{"formula": "C2NbSi", "sg": "P63mc", "xc": "r2SCAN", "volume of the conventional unit cell [Å³]": 98.44, "number of atoms in the cell": 8, "volume per atom [Å³]": 12.30}